Computed values

With r2SCAN+rVV10, we obtain for Cu2InGaTe4 (I-42m, No. 121) a phonon free energy F_ph(50 K) of 22 meV per atom, a phonon free energy F_ph(100 K) of 16 meV per atom, a phonon free energy F_ph(200 K) of -10 meV per atom, a phonon free energy F_ph(298 K) of -48 meV per atom, a phonon free energy F_ph(600 K) of -207 meV per atom and a phonon free energy F_ph(1000 K) of -478 meV per atom.
With r2SCAN+rVV10, we obtain for AgIn3As2Se2 (P-4m2, No. 115) a phonon free energy F_ph(50 K) of 23 meV per atom, a phonon free energy F_ph(100 K) of 17 meV per atom, a phonon free energy F_ph(200 K) of -10 meV per atom, a phonon free energy F_ph(298 K) of -48 meV per atom, a phonon free energy F_ph(600 K) of -207 meV per atom and a phonon free energy F_ph(1000 K) of -478 meV per atom.
Calculations on GaOF (P41212) with r2SCAN yield a phonon free energy F_ph(50 K) of 66 meV per atom, a phonon free energy F_ph(100 K) of 65 meV per atom, a phonon free energy F_ph(200 K) of 56 meV per atom, a phonon free energy F_ph(298 K) of 40 meV per atom, a phonon free energy F_ph(600 K) of -47 meV per atom and a phonon free energy F_ph(1000 K) of -217 meV per atom.
With r2SCAN+rVV10, we obtain for AgCd2InSe4 (I-42m) a phonon free energy F_ph(50 K) of 21 meV per atom, a phonon free energy F_ph(100 K) of 13 meV per atom, a phonon free energy F_ph(200 K) of -15 meV per atom, a phonon free energy F_ph(298 K) of -55 meV per atom, a phonon free energy F_ph(600 K) of -221 meV per atom and a phonon free energy F_ph(1000 K) of -502 meV per atom.
Calculations on InAlVF6 (P312, No. 149) with r2SCAN+U yield a phonon free energy F_ph(50 K) of 53 meV per atom, a phonon free energy F_ph(100 K) of 50 meV per atom, a phonon free energy F_ph(200 K) of 36 meV per atom, a phonon free energy F_ph(298 K) of 13 meV per atom, a phonon free energy F_ph(600 K) of -94 meV per atom and a phonon free energy F_ph(1000 K) of -294 meV per atom.